Calculated properties

Sc8N5 (R-3m) / r2SCAN / phonon-limited resistivity at 300 K along the best direction in r2SCAN, with any correction for spin-orbit coupling: 24.46 μΩ cm